Computed values

Boltzmann equation in r2SCAN+U run on CrF3 (space group R-3c) (remark: without scattering by spins) finished: ratio of κ_ph along the most conductive direction to that along the least conductive (300 K, Boltzmann equation, r²SCAN+U) = 1.68, κ_lat along the lowest-conductivity axis (T = 300 K, BTE, r²SCAN+U) = 15.73 W/m·K, r2SCAN+U direction-averaged lattice thermal conductivity κ_L at 300 K = 19.32 W/m·K